Computed values

Calculations on trigonal SrGeTeO6 (No. 149) with hybrid DFT (HSE06) yield a calculated band-gap energy of 5.2 eV.